Calculated properties

Calculations on GaAl3O6(10-11) (R-3) (terminated by AlO over O and AlO, from the bulk band edges) with r2SCAN yield an E_vac − E_CBM of 1.56 eV.
Calculations on the (011) surface of BaMn2O3 (Immm) (ending in half a plane of Ba over O, from the bulk band edges) with HSE06 yield an E_vac − E_CBM of 0.14 eV.
Calculations on CaSnTeO6(10-10) (P-31c) (terminated by Sn (out of SnTe) over 2 O, 2 O, Te (out of SnTe) and 2 O, from the bulk band edges) with HSE06 yield an E_vac − E_CBM of 1.68 eV.
Calculations on the (10-11) surface of Sr3Te2S (P-3m1) (ending in half a plane of S over Sr, from the bulk band edges) with HSE06 yield an E_vac − E_CBM of 2.62 eV.
With r2SCAN, we obtain for orthorhombic LuAlO3(001) (terminated by O over 2 O and Lu, from the bulk band edges) an E_vac − E_CBM of -0.34 eV.
Calculations on CoPTe(001) (P213) (11.5 Å thick film) with WC yield an E_vac − E_CBM of 4.67 eV.
With HSE06, we obtain for NaIO2F2(111) (Cmcm) (terminated by half a layer of NaF2 over O, from the bulk band edges) an E_vac − E_CBM of 2.29 eV.
Calculations on the (001) surface of CsTeSe3 (P21/c) (6.5 Å film) with PBEsol yield an E_vac − E_CBM of 3.42 eV.
With HSE06, we obtain for CdZnTe2(30-1) (Cm) (terminated by ZnTe (out of CdZnTe2) over CdZnTe2, from the bulk band edges) an E_vac − E_CBM of 3.87 eV.
With HSE06, we obtain for AuGa5Te8(100) (C2) (terminated by half a layer of Te over Ga, from the bulk band edges) an E_vac − E_CBM of 4.60 eV.
With r2SCAN, we obtain for the (001) surface of Mg2Si5N8 (Cc) (ending in Si over Mg, from the bulk band edges) an E_vac − E_CBM of 1.91 eV.
With HSE06, we obtain for the (110) surface of Pb4ZrTi3O12 (I4mm) (ending in half a plane of O over Pb2ZrTiO2, from the bulk band edges) an E_vac − E_CBM of 2.46 eV.
Calculations on CdHgS2(11-20) (R3m) (4.1 Å thick film) with HSE06@PBE yield an E_vac − E_CBM of 3.89 eV.
With r2SCAN+D3(BJ), we obtain for an ultrathin sheet of LaH2Cl (R-3m) (2 layers thick) an E_vac − E_CBM of 3.84 eV.
With rSCAN, we obtain for Zn2ZrF8(110) (C2/m) (11.2 Å thick film) an E_vac − E_CBM of 3.85 eV.
With HSE06, we obtain for the (10-10) surface of BaIrSbO6 (P312) (ending in half a plane of BaO2 over Sb, from the bulk band edges) an E_vac − E_CBM of 3.90 eV.
Calculations on CaSn2O5(001) (P-1) (terminated by O over Sn, from the bulk band edges) with r2SCAN yield an E_vac − E_CBM of 5.43 eV.
With r2SCAN, we obtain for CaMgSi(100) (Pnma) (terminated by Ca over Mg, from the bulk band edges) an E_vac − E_CBM of 1.86 eV.
With HSE06, we obtain for V(PO4)F(111) (C2/c) (terminated by OF over F (out of OF) and PO, from the bulk band edges) an E_vac − E_CBM of 7.35 eV.
Calculations on Cd2TeSe(112) (P-4m2) (terminated by Cd over CdTeSe, from the bulk band edges) with HSE06 yield an E_vac − E_CBM of 4.55 eV.
Calculations on NaTl2CrCl6(11-20) (P-3m1) (6.9 Å thick film) with HISS yield an E_vac − E_CBM of 3.63 eV.
With HSE06, we obtain for SiO2(110) (Cc) (terminated by O over SiO, from the bulk band edges) an E_vac − E_CBM of 4.49 eV. In the lab, SiO2 (amorphous) shows a surface electron affinity of 0.9 eV (298 K).
Calculations on the (010) surface of InGa4AlSb6 (Cm) (13.1 Å film) with r2SCAN yield an E_vac − E_CBM of 3.90 eV.
With LDA, we obtain for Hg2Zn3Se2Te3(11-20) (R3m) (6.5 Å thick film) an E_vac − E_CBM of 4.31 eV.
With HSE06, we obtain for BaMn2P2(101) (I4/mmm) (terminated by half a layer of Ba over Mn, from the bulk band edges) an E_vac − E_CBM of 1.59 eV.
Calculations on a (10-1) slab of BiMnO(PO4) (P21/c) (terminated by O over O, O and BiMn, from the bulk band edges) with HSE06 yield an E_vac − E_CBM of 2.03 eV.
With LDA, we obtain for Na2LiCoH6(110) (Fm-3m) (4.9 Å thick film) an E_vac − E_CBM of 2.15 eV.
With HSE06, we obtain for B20 RuGe(110) (P213) (terminated by Ge over RuGe, from the bulk band edges) an E_vac − E_CBM of 4.40 eV.
Calculations on the (10-2) surface of K2Mg(CO3)2·4H2O (P21/c) (ending in H over K, from the bulk band edges) with HSE06 yield an E_vac − E_CBM of -0.59 eV.
With HSE06, we obtain for CaSiTeO6(0001) (P312) (terminated by half a layer of Ca over 3 O, from the bulk band edges) an E_vac − E_CBM of 0.42 eV.
With r2SCAN+U, we obtain for ZnMn2O4(001) (I41/amd) (terminated by half a layer of Zn over Mn2O4, from the bulk band edges) an E_vac − E_CBM of 4.09 eV.
With HSE06, we obtain for Ag2Al2Se3S(001) (C2) (terminated by Ag over Se, from the bulk band edges) an E_vac − E_CBM of 3.75 eV.